Simulation summary

Task: estimate the r2SCANh result for KRuO3 (P63/mmc).
Answer: calculated energy gap 2.23 eV